{"formula": "tetragonal Fe3Ta4", "sg": "I4/mmm", "xc": "DFT-r2SCAN", "distance to the convex hull [meV/atom]": 43, "cohesion energy [eV/atom]": 6.59, "density of states at the Fermi level [per eV per atom]": 0.52, "bare Sommerfeld coefficient [mJ/(mol K²)]": 8.61, "crystal density [g/cm^3]": 13.94, "formation energy per atom including spin-orbit coupling [eV/atom]": -0.050}
{"formula": "Nb7Ru", "sg": "I4/mmm", "xc": "DFT-r2SCAN", "distance to the convex hull [meV/atom]": 0.0, "cohesion energy [eV/atom]": 6.56, "density of states at the Fermi level [per eV per atom]": 0.77, "bare Sommerfeld coefficient [mJ/(mol K²)]": 14.56, "crystal density [g/cm^3]": 9.00}
{"formula": "hexagonal Au2In3PdSc3", "sg": "P-62m", "xc": "DFT-r2SCAN", "distance to the convex hull [meV/atom]": 0.0, "cohesion energy [eV/atom]": 4.16, "density of states at the Fermi level [per eV per atom]": 0.37, "bare Sommerfeld coefficient [mJ/(mol K²)]": 7.92, "crystal density [g/cm^3]": 9.09, "formation energy per atom including spin-orbit coupling [eV/atom]": -0.821}
{"formula": "tetragonal Ba2Ga3InPd4", "sg": "P-4m2", "xc": "DFT-r2SCAN", "distance to the convex hull [meV/atom]": 55, "cohesion energy [eV/atom]": 3.83, "density of states at the Fermi level [per eV per atom]": 0.54, "bare Sommerfeld coefficient [mJ/(mol K²)]": 12.7, "crystal density [g/cm^3]": 7.72}
{"formula": "tetragonal AgGaSr4", "sg": "P4/mmm", "xc": "DFT-r2SCAN", "distance to the convex hull [meV/atom]": 35, "cohesion energy [eV/atom]": 2.38, "density of states at the Fermi level [per eV per atom]": 0.54, "bare Sommerfeld coefficient [mJ/(mol K²)]": 7.56, "crystal density [g/cm^3]": 3.87}
{"formula": "Ba6Au5Sn", "sg": "Immm", "xc": "DFT-r2SCAN", "distance to the convex hull [meV/atom]": 44, "cohesion energy [eV/atom]": 3.47, "density of states at the Fermi level [per eV per atom]": 0.75, "bare Sommerfeld coefficient [mJ/(mol K²)]": 21.1, "crystal density [g/cm^3]": 8.10, "formation energy per atom including spin-orbit coupling [eV/atom]": -0.738}
{"formula": "orthorhombic Eu3LiO4", "sg": "Pnma", "xc": "DFT-r2SCAN", "distance to the convex hull [meV/atom]": 0.0, "cohesion energy [eV/atom]": 5.39, "density of states at the Fermi level [per eV per atom]": 1.25, "bare Sommerfeld coefficient [mJ/(mol K²)]": 23.60, "crystal density [g/cm^3]": 7.69, "experiment": "density 7.51 g/cm³ (single crystal, X-ray density)"}
{"formula": "LaMg2", "sg": "P6/mmm", "xc": "DFT-r2SCAN", "distance to the convex hull [meV/atom]": 32, "cohesion energy [eV/atom]": 2.57, "density of states at the Fermi level [per eV per atom]": 0.80, "bare Sommerfeld coefficient [mJ/(mol K²)]": 5.67, "crystal density [g/cm^3]": 3.65, "experiment": "LaMg2 (Fd-3m): Sommerfeld coefficient 12.69 mJ/(mol K²), density 3.677 g/cm³"}